formula; space group; case; method; E_strained − E_unstrained [meV/atom]; average in-plane stress (σxx + σyy)/2 (tensile > 0) [GPa]
K2CaCl4; C2/m; +2% biaxial strain in the (010) plane, other dimensions held; MACE-MPA-0 (machine-learned potential); 2.662; 0.616